Ba1 Cu1 Sn1 (space group C2/m, #12) was studied in r²SCAN, where its distance to the convex hull equals 94 meV per atom, its atomization energy per atom equals 3.53 eV atom⁻¹, its density of states at the Fermi level equals 0.64 per eV per atom, its bare electronic specific heat coefficient γ equals 4.56 mJ/(mol K²), its volumetric mass density equals 5.91 g/cc and its formation energy per atom including spin-orbit coupling equals -0.471 eV atom⁻¹.

Ca1 Mg14 Zr1 (space group P-6m2, #187) was studied in r²SCAN, where its distance to the convex hull equals 65 meV per atom, its atomization energy per atom equals 1.95 eV atom⁻¹, its density of states at the Fermi level equals 0.53 per eV per atom, its bare electronic specific heat coefficient γ equals 20.0 mJ/(mol K²) and its volumetric mass density equals 2.07 g/cc.